According to HSE06, NbRhCo4 (F-43m) has a volume of the conventional unit cell (24 atoms) of 308.6 Å³ and a volume per atom of 12.86 Å³.

According to PBE+U, Gd$_2$RhCuZn$_2$ (Pnma, No. 62) has a volume of the conventional unit cell (Z = 4) of 468.2 Å³.

According to LDA, Ge$_2$MoTe$_4$ (C2/m, No. 12) (remark: doubtful: it relaxed to a cell whose proportions differ from the given one's by over 8%) has a unit-cell volume (Z = 2) of 355.7 Å³.

At the SCAN level, Th$_2$Se$_5$ (Pbcn, No. 60) shows a conventional cell volume of 683.2 Å³, a number of formula units Z of 4 and a volume per atom of 24.40 Å³.

At the PET-OMat-S (machine-learned potential) level, BaMnSn2 (I4/mmm) shows a conventional cell volume (16 atoms) of 507.8 Å³.

At the MACE-MPA-0 (machine-learned potential) level, Sn (Cmce) shows a cell volume (16 atoms) of 443.7 Å³ and a volume per atom of 27.73 Å³.

At the r²SCAN+rVV10 level, MgTa2O6 (P42/mnm) shows a unit cell volume (Z = 2) of 203.6 Å³.

At the LDA level, MgHgCd3S5 (R3m) shows a volume of the conventional unit cell (hexagonal axes, 30 atoms) of 722.6 Å³.

According to r²SCAN+rVV10, Co$_3$Ni$_2$Rh (P-62m, No. 189) has a unit cell volume (6 atoms) of 66.90 Å³.

At the r²SCAN+rVV10 level, Rb$_2$(NO$_2$)I (Cm, No. 8) shows a cell volume of 354.5 Å³ and a number of formula units Z of 2.

According to PBE, Pt2CuAl (P4/mmm) has a unit cell volume of 56.65 Å³ and a number of formula units Z of 1.

At the r2SCAN level, Ce₃N₆Pa₂Pu (#12) shows a unit cell volume of 380.9 Å³ and a number of atoms in the cell of 24.

According to r2SCAN, Ni9Au2O13 (Cm) has a unit cell volume (Z = 6) of 1513 Å³.

At the r2SCAN level, ScTiRu$_2$ (Fm-3m, No. 225) shows a conventional cell volume of 244.0 Å³, a number of atoms in the cell of 16 and a volume per atom of 15.25 Å³.

According to SevenNet-0 (machine-learned potential), HfZrTi$_2$O$_8$ (I-4m2, No. 119) has a unit cell volume of 301.6 Å³ and a number of atoms in the cell of 24.

According to rigid-ion Morse (force field), Ruddlesden-Popper Ba2ZrO4 (I4/mmm) has a cell volume of 238.5 Å³ and a number of formula units Z of 2.